Simulation summary

CuZnSe2 [Pmn2_1, no. 31] was studied in r2SCAN, where its VLT (10 nm film) equals 88 %, its width of the hyperbolic frequency range equals 0.00 eV and its ⟨ε2^inter⟩ (800–2500 nm) equals 11. Within r2SCAN+rVV10, a randomly substituted solid solution of Pt0.762W0.238Se2 [P-3m1, no. 164] is found to have a volume per atom of 22.1 Å3/atom. Within r2SCAN+DMFT at 600 K with a fixed double counting, paramagnetic, with an assumed rate for phonons, Mg2MnGa3 [Cmcm, no. 63] is found to have an electrical resistivity at 600 K from dynamical mean-field theory of 168 uOhm cm. Sc4Fe3Al16 [P4/mmm, no. 123] was studied in r2SCAN, where its density of electronic states at εF equals 0.36 per eV per atom. SrAsS3 [P2_1/c, no. 14] was studied in r2SCAN+rVV10 and r2SCAN, where its Fröhlich α (electrons) equals 2.85, its electron polaron binding energy equals 76 meV, its electron polaron mass equals 3.7 m₀, its hole Fröhlich parameter αh equals 3.25, its E_bind of the hole polaron equals 88 meV and its polaron-renormalised hole mass equals 6.0 m₀. CsRbPtC2 [P3m1, no. 156] was studied in MACE-MPA-0 (machine-learned potential), where its elastic stiffness constant C44 equals 3.07 GPa and its ν_VRH equals 0.332. Within r2SCAN+U, CuV4O11 [Cm] (remark: the magnetic order is undecided) is found to have a net magnetization of 0.06 μ_B/atom. Se0.58As0.31Te0.11 glass was studied in r2SCAN+rVV10 (remark: a learned potential made the glass; this method failed its lab check; its conductivities tend to be low), where its Allen–Feldman κ at 600 K equals 0.146 W/(m K). Within r2SCAN+rVV10, orthorhombic SrGa2Te4(010) grown on TiO2(110) [P4_2/mnm] is found to have an ideal work of separation of 0.459 J m⁻², a shortest distance across the interface of 2.49 Å and a potential step due to the interface dipole of -1.15 eV. A Cu dopant on a Mg site in NiAs-type MgTe [P6_3/mmc, no. 194] (in the growth regime where the defect forms most readily) was studied in r2SCAN+rVV10 with HSE06 band edges (remark: further charges may be stable), where its defect formation energy with EF halfway between the VBM and CBM equals 0.90 eV. huanzalaite (MgWO4) was studied in HSE06, where its elastic stiffness constant C33 equals 297 GPa, its elastic stiffness constant C44 equals 75.5 GPa and its elastic stiffness constant C66 equals 39.2 GPa. Within r2SCAN, BaSi [Pnma, no. 62] is found to have a density of electronic states at εF of 0.18 per eV per atom. Within r2SCAN, Ba7Pd2Ag2 [Imm2] is found to have an average Ba Bader charge of 0.91 e, an average Pd Bader charge of -1.80 e and an average Ag Bader charge of -1.39 e. Ti2AsTe2 [R-3m, no. 166] was studied in optB86b-vdW, where its volume per atom equals 22.6 Å3/atom. Hf2Co [I4/mcm, no. 140] was studied in r2SCAN, where its shear elastic modulus equals 41 GPa and its Young's modulus equals 111 GPa. Within r2SCAN, MgZr2Al [P4/mmm, no. 123] is found to have an unscreened Drude plasma energy of 4.08 eV, a minimum unscreened ħω_p over polarizations of 3.21 eV, a lowest plasmon excitation energy of 15.19 eV, a plasmonic quality factor −ε1/ε2 at 633 nm of 0.05, a solar-weighted absorptance of an optically thick sample of 42 % and a VLT (10 nm film) of 26 %.